Computed values

| formula | space group | method | powder d [pm/V] | largest d with pump and harmonic polarised alike [pm/V] | Miller ratio [pm/V] |
|---|---|---|---|---|---|
| BeSeO3·H2O | P212121 | DFT-r2SCAN | 0.09 | 0.13 | 0.016 |